Formula; Symmetry; Case; Theory; Remark; Result
ZnCd2S3; Imm2, orthorhombic; Cd vacancy defect, growth conditions giving the lowest defect formation energy; r2SCAN with HSE06 band edges; further charges may be stable; energy of defect formation with the Fermi level at the gap centre 2.04 eV
Lu2S3O12; R-3c, rhombohedral; -; r2SCAN; -; electron effective mass m* 0.58 m_e
RhYSbO; P4/nmm, tetragonal; -; r2SCAN; -; atomic volume 18 A^3/atom
Ta3RhIr2; P4/mmm; 193Ir Mössbauer spectrum; r2SCAN; -; iridium isomer shift referenced to metallic iridium 0.92 mm/s